| crystal | symmetry | method | unit-cell edge length a [angstrom] | cell parameter along the b axis [angstrom] | unit-cell parameter c [angstrom] | ρ_calc [g/cm³] | mean nearest-neighbor separation [angstrom] | lattice parameter β (conventional cell) [degrees] |
|---|---|---|---|---|---|---|---|---|
| C6H7NO3 | P21/m | HSE06+D3 | 5.809 | 6.301 | 8.725 | 1.470 | 1.172 | 93.09 |